Computed values

At the r2SCAN meta-GGA level, Ga3Pt4Y2Si [P-4m2, no. 115] shows a resistivity × MFP, worst axis of 75.0 ×10⁻¹⁶ Ω m².
According to r2SCAN meta-GGA, Zn3Ti4 [P6/mmm, no. 191] has a λ at the reflectance dip of 740 nm and a dip reflectance of 54 %.
According to HSE06 hybrid DFT, Cu2Co (001) [P2/m, no. 10] (6.2 Å thick film) (remark: doubtful: it includes the strain energy of another functional's geometry) has a γ_surf of 1.53 J m-2.
At the AMSET without the carriers' screening of phonons (r2SCAN's bands fitted to HSE06's, with spin-orbit coupling) level, CuGa3P2Se2 [P-4m2] shows a Fröhlich scattering fraction for holes in the impurity-free crystal at 600 K of 93 %, a p-type power factor anisotropy at 600 K (AMSET, best-axis peak over worst-axis value at the same doping) of 11.9, a doping-optimised p-type AMSET power factor along the most favourable axis at 600 K of 32.6 μW/(cm K²), a p-type conductivity at p = 10¹⁹ cm⁻³ and 600 K (AMSET) of 35 S/cm and a hole mobility at p = 10¹⁹ cm⁻³ and 600 K (AMSET) of 22 cm² V⁻¹ s⁻¹.
According to r2SCAN meta-GGA, ZnFe4Sc [F-43m, no. 216] has a reflectivity at 450 nm of 51 %, a reflectivity at 550 nm of 56 %, a reflectivity at 633 nm of 56 % and a reflectivity at 650 nm of 58 %.
At the r2SCAN meta-GGA level, Bi2IrO6 [P42/mnm] shows a Bi 6s projected DOS at the Fermi level (states/eV per Bi atom) of 0.082, a Bi 6p projected DOS at the Fermi level (states/eV per Bi atom) of 0.041, an Ir 5d projected DOS at the Fermi level (states/eV per Ir atom) of 0.49 and an O 2p projected DOS at the Fermi level (states/eV per O atom) of 0.13.
According to r2SCAN+rVV10, C30H38N6O4 [P-1, no. 2] has an energy offset between the first and second valence bands of 1.25 eV.
According to r2SCAN meta-GGA, Ca4Sn2N [I41/amd] has an abs. cross section per particle volume (small sphere in water, 400–700 nm) of 15 μm²/μm³ and an abs. cross section per particle volume (small sphere in water, 700–1350 nm) of 6.7 μm²/μm³.
According to HSE06 hybrid DFT, PuCdF6 [Fm-3m, no. 225] has a calculated smallest direct gap of 3.96 eV.
According to DFT (PBEsol), ditantalum silicide [P-3m1, no. 164] (-3% biaxial strain in (10-10), no Poisson relaxation) has a lowest zone-centre optic mode frequency (negative when imaginary) of 130.4 cm^-1.
At the r2SCAN+rVV10 level, C12H8N6O2S [C2/c, no. 15] shows a mean Bader basin volume V_Bader of C of 10.5 Å3, a mean Bader basin volume V_Bader of H of 6.2 Å3, a mean Bader basin volume V_Bader of O of 17.4 Å3, a mean Bader basin volume V_Bader of N of 13.0 Å3 and a mean Bader basin volume V_Bader of S of 4.4 Å3.
At the r2SCAN meta-GGA level, Nb2Rh2GaBi [I-42d] shows a size of the Bi NMR quadrupolar coupling CQ of 52.7 MHz and a highest-frequency Bi NQR line of 8.79 MHz.
At the r2SCAN meta-GGA level, Pt4PdS8 [R-3m, no. 166] shows a phonon cutoff frequency of 357 cm^-1, an arithmetic mean of the phonon frequencies of 221 cm^-1, a Debye temp. (from avg. phonon frequency) of 424 K, a largest phonon band gap of 14 cm^-1, a zero-point vibrational energy of 41.1 meV per atom and a specific heat at constant volume at 298 K of 0.254 J g⁻¹ K⁻¹.
According to r2SCAN meta-GGA, NbHf6N7 [R-3, no. 148] has an intrinsic resistivity at 300 K of 39.9 uOhm cm.
When unstrained Co2MnGe (Fm-3m) is measured, the ordered moment is 3.61 μB (for Mn, spin moment, neutron scattering). According to r2SCAN meta-GGA, Heusler Co2MnGe (uniaxial [111] strain of +0.8%) has a N(E) within ~0.2 eV of EF of 0.325 states/eV per atom, an average Fermi velocity of 5.332 10⁵ m/s, a spin polarisation near the Fermi level of 76.85 %, a max. atomic spin moment ms of 3.253 μ_B, an E_strain of 0.792 meV per atom and a tension-positive uniaxial stress of 2.708 GPa.
At the r2SCAN meta-GGA level, RuNiSrB2 [I-4m2, no. 119] shows a Vzz at the B nucleus of 1.16 ×10²¹ V/m², an asymmetry parameter of the electric field gradient at B of 0.78, a size of the B NMR quadrupolar coupling CQ of 1.14 MHz and a highest-frequency B NQR line of 0.626 MHz.
At the HSE06 hybrid DFT level, half-Heusler SnPdZr shows a calculated E_gap of 0.66 eV.
According to DFT (PBEsol), RhKSe2 [R3m, no. 160] has a single-crystal elastic constant C13 of 34.74 GPa, a single-crystal elastic constant C33 of 76.53 GPa, a single-crystal elastic constant C44 of 25.19 GPa, a Poisson's ratio (Hill) of 0.285, a polycrystalline longitudinal sound velocity of 4.185 km/s and a polycrystalline transverse sound velocity of 2.295 km/s.
At the r2SCAN+rVV10 level, La5MgTe8 [I-4] shows a plasma energy of 1.32 eV, a root-mean-square Fermi velocity of 2.05 ×10⁵ m/s, a ρ0λ product of 59.5 ×10⁻¹⁶ Ω m², a minimum plasma frequency of 1.20 eV, an ωp,max of 1.38 eV and a ρ0λ along the best axis of 55.0 ×10⁻¹⁶ Ω m².
According to DFT (PBEsol), Nb at the Hf position in ordered Hf0.25Zr0.75N [P-6m2, no. 187] (on 1 of 4 sublattice sites) has a N(E) within ~0.4 eV of EF of 0.278 states/eV per atom.
At the r2SCAN meta-GGA level, HfSc2Ge2 (100) [P4/mbm, no. 127] (14.2 Å thick film) shows an average distance from each atom to its closest neighbor of 2.709 angstrom, a separation of the film's two opposite outermost atomic planes of 12.92 angstrom and a closest atom–atom distance of 2.545 angstrom.
At the r2SCAN meta-GGA level, monoclinic aluminum niobate shows a phonon cutoff frequency of 1036 cm^-1, a maximum longitudinal phonon frequency at the Gamma point of 1036 cm^-1, an arithmetic mean of the phonon frequencies of 430 cm^-1, a Debye temp. (from avg. phonon frequency) of 825 K, a largest phonon band gap of 41 cm^-1 and a zero-point vibrational energy of 80.0 meV per atom.
At the DFT (PBEsol) level, chalcopyrite zinc tin phosphide [I-42d, no. 122] (uniaxially strained by +1.6% along [001], zero transverse strain) shows a lowest zone-centre optic mode frequency (negative when imaginary) of 81.27 cm^-1.
At the r2SCAN meta-GGA level, NbW5Mo4 [P4/mmm] shows an atomic volume of 16.0 Å^3/atom.